Calculated properties

cubic BaSrHfPbO6 [F-43m, no. 216] by SCAN -> unit cell volume 586.2 Å³, number of formula units Z 4
cubic Zn4N [Pm-3m, no. 221] by vdW-DF2 -> unit cell volume (5 atoms) 83.65 Å³, volume per atom 16.73 Å³
ErTlSe2 [R-3m] by PET-OMat-S (machine-learned potential) -> unit cell volume (hexagonal axes, 12 atoms) 348.7 Å³
cubic tin monotelluride by DFT (LDA) -> unit cell volume (8 atoms) 240.9 Å³, volume per atom 30.11 Å³
tetragonal SrRu4O8 [I4/m, no. 87] by DFT-r2SCAN -> unit cell volume (Z = 2) 281.3 Å³, volume per atom 10.82 Å³
monoclinic C16H14AuI3N2S4 [P2_1/m, no. 11] by r2SCAN+rVV10 -> unit cell volume (80 atoms) 1099 Å³
hexagonal Sr2Ag2AsSb [P-6m2, no. 187] by DFT-PBE -> unit cell volume 164.2 Å³, number of atoms in the cell 6, volume per atom 27.37 Å³
orthorhombic ferrous selenate [Cmcm, no. 63] by DFT-HSE06 -> unit cell volume (Z = 4) 307.7 Å³, volume per atom 12.82 Å³